DFT results

According to MACE-MPA-0 (machine-learned potential), SrCaY2Au4Zn4 (C2/m, monoclinic) (under biaxial strain of +2.4% in the (001) plane, other dimensions fixed) has a strain-induced change in total energy of 9.213 meV atom⁻¹ and an average in-plane stress (tensile positive) of 2.560 GPa. According to r²SCAN, monoclinic La$_{8}$CuAg$_{2}$ (C2/m) has a real part of the dielectric constant at a wavelength of 633 nm of -14 and an imaginary part of the dielectric constant at a wavelength of 633 nm of 22. At the r2SCAN+rVV10 level, a-Si–B–C (15 at.% Si, 16 at.% B and 69 at.% C, 2.917 g/cc) (remark: a learned potential made the glass; this method failed its lab check; its conductivities tend to be low) shows a harmonic (Allen-Feldman) thermal conductivity at 100 K of 0.438 W m⁻¹ K⁻¹, a harmonic (Allen-Feldman) thermal conductivity at 150 K of 0.774 W m⁻¹ K⁻¹, a harmonic (Allen-Feldman) thermal conductivity at 200 K of 1.07 W m⁻¹ K⁻¹, a harmonic (Allen-Feldman) thermal conductivity at 250 K of 1.31 W m⁻¹ K⁻¹, a harmonic (Allen-Feldman) thermal conductivity at 400 K of 1.77 W m⁻¹ K⁻¹ and a harmonic (Allen-Feldman) thermal conductivity at 500 K of 1.94 W m⁻¹ K⁻¹. According to r²SCAN, monoclinic Sr$_{2}$NiGe$_{2}$ (C2/m) has an average QTAIM charge of Sr of 1.31 e, an average QTAIM charge of Ni of -0.57 e and an average QTAIM charge of Ge of -1.02 e. According to HSE06+SOC, holes in tetragonal Sr$_{4}$Bi$_{2}$O (I4mm) has an absolute Seebeck coefficient S(T = 300 K) at doping level N = 1e+18 cm⁻³ of 356 uV/K, an absolute Seebeck coefficient S(T = 300 K) at doping level N = 1e+19 cm⁻³ of 184 uV/K and an absolute Seebeck coefficient S(T = 300 K) at doping level N = 1e+20 cm⁻³ of 79 uV/K. At the r²SCAN level, Mg6IrGa2 (P-62m) shows a DOS at the Fermi level of 0.26 per eV per atom. At the r²SCAN level, monoclinic Pd$_{6}$Cu$_{2}$Zn (C2/m) shows an imaginary dielectric function ε$_{2}$ (interband only) at 3 eV of 9.6 and an imaginary dielectric function ε$_{2}$ (interband only) at 5 eV of 5.3. At the r2SCAN+rVV10 level, monoclinic C$_{14}$H$_{4}$O$_{6}$ (P2$_{1}$/c) shows a hole effective mass along b of 1.9 m0, a hole effective mass at 4 degrees from the crystallographic c direction of 3.1 m0 and a valence-band hole effective mass at an angle of 4° to the reciprocal axis a* of 12 m0. According to r²SCAN, orthorhombic LaGaTe$_{2}$ (Pmn2$_{1}$) has a mass density of 6.447 g/cm³, an avg. NN distance r$_{NN}$ of 2.955 angstrom, a unit-cell parameter a of 4.544 angstrom, a unit-cell edge length b of 8.344 angstrom, a unit-cell edge length c of 6.301 angstrom and a mean nearest-neighbor distance d$_{NN}$(Te) of 2.914 angstrom. At the r²SCAN level, rhombohedral BiAsTeSe$_{2}$ (R3m) (remark: the doped crystal may be unstable) shows an e-ph coupling parameter for 0.05 excess electrons per atom using the r²SCAN functional of 1.21, a logarithmic moment ω$_{log}$ of the r2SCAN Eliashberg spectral function at a doping level of 0.05 e⁻/atom of 8.5 meV, a r2SCAN-based critical temperature for superconductivity in anisotropic theory under n-type doping of 0.05 electrons per atom of 10.3 K and a T$_{c}$ at 0.05 e/atom electron doping (r2SCAN) of 9.9 K. At the GGA-PBEsol level, the (110) surface of RhCu5 (P4/mmm) (7.3 Å film) (remark: doubtful) shows an electronic density of states near the Fermi level (within about 0.2 eV) of 0.841 states/eV per atom. At the r²SCAN level, rhombohedral ZnSe (R3m) shows a DOS effective mass m$_{d}$* of the conduction band of 0.13 m0, an effective conduction band density of states (300 K) of 1.2e+18 per cm³, an energy separation to the next conduction band of 0.90 eV, a valence-band hole effective mass of 0.96 m0, a density of states effective mass of holes of 1.6 m0 and a valence-band effective DOS at 300 K of 5.1e+19 per cm³. When ZnSe (zincblende, F-43m) is measured, the hole mass is 0.6 m_e. At the BLYP level, orthorhombic MgHfZrIn (Pmma) (1:1 superlattice) shows an electronic density of states near the Fermi level (within about 0.4 eV) of 0.851 states/eV per atom. At the HSE06+SOC level, Hf2Se3S (P-3m1) shows an intrinsic Seebeck coefficient along the a axis at 600 K of 121 uV/K, an intrinsic Seebeck coefficient along the a axis at 900 K of 22 uV/K, a Seebeck tensor component S$_{cc}$ at 600 K without doping of 487 uV/K and a Seebeck tensor component S$_{cc}$ at 900 K without doping of 473 uV/K. At the r²SCAN level, HfTaO4 (C2/m) (remark: doubtful: a missing or small moment may come from starting with too little spin, or none) shows a computed bandgap of 0.00 eV. At the r2SCAN+rVV10 level, Rb2Hg2SnBr8 (C2/m) shows a V$_{zz}$(Rb) of 1.44 ×10²¹ V/m², an EFG asymmetry (Rb) of 0.99, an absolute value of eQV_zz/h at the rubidium nucleus of 4.66 MHz, a frequency of the uppermost Rb NQR line of 2.68 MHz, a V$_{zz}$(Sn) of 16.5 ×10²¹ V/m² and an EFG asymmetry (Sn) of 0.05.